At the MACE-MPA-0 (machine-learned potential) level, Cu1 Ni7 (Fm-3m) shows a conventional cell volume of 352.8 Å³ and a number of formula units Z of 4. At the GGA-PBEsol level, Hf1 Pd1 Rh2 (P4/mmm) shows a conventional cell volume of 59.92 Å³, a number of formula units Z of 1 and a volume per atom of 14.98 Å³. According to r²SCAN, ordered NaCuSe0.75S0.25 (P-6m2) has a conventional cell volume (12 atoms) of 232.2 Å³. At the GGA-PBEsol level, As1 Mg1 Na1 O4 (I-4) shows a conventional cell volume (Z = 2) of 213.9 Å³. At the r2SCAN+rVV10 level, K2Te3 (Pnma) shows a conventional cell volume of 736.0 Å³, a number of atoms in the cell of 20 and a volume per atom of 36.80 Å³. According to GFN1-xTB (tight binding), Al3 As4 B1 (R3m) has a conventional cell volume (hexagonal axes) of 469.2 Å³ and a number of formula units Z of 3. At the r²SCAN level, antimony(III) chloride (R-3c) shows a conventional cell volume (hexagonal axes, Z = 6) of 685.7 Å³. At the r²SCAN level, Ag2 Cd1 Se4 (I4_1/a) shows a conventional cell volume (Z = 4) of 648.0 Å³ and a volume per atom of 23.14 Å³.